First-principles data

YbTc2 (P63/mmc) / PBEsol / total magnetic moment: 0.00 μB per formula unit
rhombohedral Li4Y3US8 (R-3m) / r2SCAN / total magnetic moment: 3.00 μB per formula unit
rhombohedral tripotassium hexafluoronickelate (R-3m) / r²SCAN+U / total magnetic moment: 3.0 μB per formula unit
monoclinic Tl2Ag2HgZn3As4Se12 (C2) / r2SCAN / total magnetic moment: 0.00 μB per formula unit
hexagonal Sc5Sn3 (P63/mcm) / r²SCANh / total magnetic moment: 0.00 μB per formula unit
NiCo6In (P4/mmm) / HSE06 (remark: another spin order may be lower) / total magnetic moment: 11.46 μB per formula unit
monoclinic HfTi6Mn2 (C2/m) / r2SCAN / total magnetic moment: 0.00 μB per formula unit
tetragonal La2As (I4/mmm) / r²SCAN+rVV10 / total magnetic moment: 0.74 μB per formula unit
orthorhombic TiAg5 (Cmmm) / LDA (remark: another spin order may be lower) / total magnetic moment: 1.08 μB per formula unit
tetragonal Nd2HgSnO6 (P4/mmm) / PBEsol (remark: another spin order may be lower) / total magnetic moment: 6.68 μB per formula unit
monoclinic sodium aluminum hexafluoride (P21/c) / r²SCAN0 / total magnetic moment: 0.00 μB per formula unit
triclinic LiCa7Mg16F48 (P1) / r2SCAN (remark: the magnetic order is undecided) / total magnetic moment: 1.00 μB per formula unit
trigonal Ac2O2S (P-3m1) / r2SCAN / total magnetic moment: 0.00 μB per formula unit
rhombohedral Zr3NbN4 (R-3m) / r2SCAN / total magnetic moment: 0.00 μB per formula unit
HfNb4C3N2 (R-3m) / r2SCAN / total magnetic moment: 0.00 μB per formula unit
monoclinic LiAgMg2Pd(PO4)2(SO4) (C2/c) / r²SCAN+rVV10 / total magnetic moment: 0.00 μB per formula unit
trigonal CoBTe3 (P-3) / r²SCAN+rVV10 / total magnetic moment: 0.00 μB per formula unit
Ca3SbN (Pm-3m) / r²SCAN+rVV10 / total magnetic moment: 0.00 μB per formula unit
orthorhombic silver indium disulfide (Pna21) / HSE06 / total magnetic moment: 0.00 μB per formula unit
tetragonal CoRh6Au (P4/mmm) / BEEF-vdW (remark: not the ground state) / total magnetic moment: 0.00 μB per formula unit
double perovskite LiNd2OsO6 / r2SCAN (remark: 4f moments left out) / total magnetic moment: 0.00 μB per formula unit
RuRhAgCu (F-43m) / PBE (remark: another spin order may be lower) / total magnetic moment: 1.23 μB per formula unit
TaVMo2B4 (Amm2) / r2SCAN / total magnetic moment: 0.00 μB per formula unit
orthorhombic sodium metatantalate (Cmcm) / HSE06 / total magnetic moment: 0.00 μB per formula unit